DFT results

When Sr2KPCl2 [P63/mmc, no. 194] is calculated with r²SCAN, the volume of the conventional unit cell is 368.3 Å³ and the number of formula units Z is 2. When MnPS3 [C2/m, no. 12] is calculated with rev-vdW-DF2, the volume of the conventional unit cell is 402.2 Å³, the number of atoms in the cell is 20 and the volume per atom is 20.11 Å³. We ran GGA-PBE on AlGa2InP2As2 [Pm, no. 6] and found that its unit-cell volume (8 atoms) is 188.2 Å³. We ran r²SCAN on InRh2S4 [Fd-3m] and found that its unit cell volume (Z = 8) is 1098 Å³. We ran r²SCAN on Ga4Au2Y3 [C2/m, no. 12] and found that its cell volume V is 371.9 Å³ and its number of atoms in the cell is 18. We ran r²SCAN on AsGa3N4 [Pmm2, no. 25] and found that its conventional cell volume is 99.68 Å³ and its number of atoms in the cell is 8. When NbTaK2O6 [C2, no. 5] is calculated with r²SCAN, the cell volume (20 atoms) is 316.9 Å³. We ran r²SCAN on NiCa3Si6 [R-3m, no. 166] and found that its unit cell volume (hexagonal axes, Z = 3) is 627.3 Å³. When AgNiSr [P21/m, no. 11] is calculated with r²SCAN, the unit cell volume (72 atoms) is 1769 Å³. When Al2NP [P3m1, no. 156] is calculated with GGA-PBEsol, the cell volume (12 atoms) is 179.5 Å³. When tetragonal SrTiO3 [I4/mcm] is calculated with GGA-PBEsol, the conventional cell volume is 236.6 Å³, the number of formula units Z is 4 and the volume per atom is 11.83 Å³. When Sn5S2Se3 [C2/m, no. 12] is calculated with MACE-MPA-0 (machine-learned potential), the unit cell volume is 533.5 Å³, the number of formula units Z is 2 and the volume per atom is 26.68 Å³. We ran AM05 on Ca2Pt3Zn [R-3m] and found that its unit-cell volume (hexagonal axes) is 323.9 Å³ and its number of formula units Z is 3. We ran r²SCAN on Sn2CdPbTeSe3 [Pmmm, no. 47] and found that its unit cell volume is 223.5 Å³ and its number of formula units Z is 1. When Ni2PdSi [Cmcm] is calculated with r²SCAN, the unit cell volume (Z = 4) is 193.0 Å³. We ran SevenNet-l3i5 (machine-learned potential) on SnSrS2 [Pmn21, no. 31] and found that its unit cell volume is 217.0 Å³ and its number of formula units Z is 2.